Computed values

Q: What does r2SCAN+rVV10 give for intermetallic LaTlSn<sub>2</sub> (P4/mmm)?
A: The magnetic moment per atom is 0.00 μB per atom.

Task: estimate the DFT (r2SCAN) result for Mn<sub>4</sub>Fe<sub>3</sub>S<sub>7</sub> (manganese iron sulfide) (Pmmn).
Answer: magnetic moment per atom 0.00 μB per atom

Task: estimate the N12 result for MnPtNi2N (P4/mmm) (spins up-up-down).
Answer: magnetic moment per atom 0.25 μB per atom

Q: What does DFT (r2SCAN) give for CuNbO<sub>3</sub> (copper niobium oxide) (C2/c)?
A: The magnetic moment per atom is 0.00 μB per atom.